Task: estimate the PET-OMat-S (machine-learned potential) result for AsCaGeRu2 (I4mm) ((100) plane strained biaxially by +1%, remaining dimensions unchanged).
Answer: lowest optical phonon frequency at Γ (imaginary shown as negative) 127.1 cm⁻¹

Q: What does r2SCAN give for hafnium lead carbide (P6_3/mmc)?
A: The lowest optical phonon frequency at Γ (imaginary shown as negative) is 44.73 cm⁻¹.